First-principles data

[HSE06 with spin–orbit coupling] Ag2S2SnTe2Zn [#42]: carrier concentration n = p in the undoped material at 300 K = 5.5e+16 cm^-3, carrier concentration n = p in the undoped material at 600 K = 1.9e+18 cm^-3, carrier concentration n = p in the undoped material at 900 K = 9.1e+18 cm^-3
[r2SCAN] intermetallic La3Ni2In7 [#65]: bulk modulus K = 68 GPa
[r2SCAN+rVV10] CdCs2HP [#11]: Cs 5p orbital occupancy per atom = 6.0, centroid of the occupied Cs 5p PDOS (E_VBM = 0) = -9.21 eV, Cd 4d orbital occupancy per atom = 10, centroid of the occupied Cd 4d PDOS (E_VBM = 0) = -8.27 eV, P 3p orbital occupancy per atom = 4.7, centroid of the occupied P 3p PDOS (E_VBM = 0) = -0.71 eV
[r2SCAN+rVV10 with HSE06 band edges] cubic VH2(111) contact to orthorhombic YScO3(100) (remark: this method failed a lab check: a barrier's change between two metals on one substrate): Schottky barrier Φn = 2.53 eV, Schottky barrier Φp = 3.78 eV
[PBEsol] rock-salt cadmium sulphide, +3% uniaxial strain along [001]: lowest ω_opt(Γ) (< 0 if imaginary) = 67.00 cm⁻¹
[r2SCAN's bands fitted to HSE06's (with spin-orbit coupling)] MgGe3Te4 [Cm], temperature: 600, bands: hse06, carriers: holes, doping: 19: band gap used in the calculation (HSE06 with spin-orbit coupling) = 0.47 eV
[HSE06] ordered In0.75Ga0.25P0.25As0.75 [#8]: calculated Eg^dir = 0.672 eV
[r2SCAN] Ir2TiIn [P4/mmm]: density of states at the Fermi energy including spin-orbit interaction = 0.38 per eV per atom
[r2SCAN] intermetallic Au4InSn3 [#13]: Vzz(In) = 2.15 ×10²¹ V/m², asymmetry parameter η of the In EFG tensor = 0.77, absolute value of the nuclear quadrupole coupling constant of indium = 40.1 MHz, maximum indium nuclear quadrupole resonance (NQR) frequency = 6.35 MHz
[DD-RSH-CAM] 3C-silicon carbide [#216], rhenium-for-silicon substitution (ReSi): ZPL position for electron capture by a center of charge +2 = 2.18 eV, reorganisation energy λ for electron capture by a centre of charge +2 = 0.35 eV, mean energy of the phonons coupled to electron capture by a center of charge +2 = 98 meV, lower limit of the Huang-Rhys parameter for electron capture at q = +2 = 3.5, classical electron capture barrier for charge state +2 = 2.40 eV, emission peak energy for radiative electron capture in charge state +2 = 1.83 eV
[r2SCAN] intermetallic LaIrPtGa2 [#129]: average interband contribution to Im(ε) in the 800–2500 nm range = 34
[r2SCAN] (LuxIn1−x)2Si2O7 (x = 0.25) [#12], random substitutional alloy: mean nearest-neighbor Lu–O bond distance = 2.22 angstrom, mean nearest-neighbor In–O bond distance = 2.18 angstrom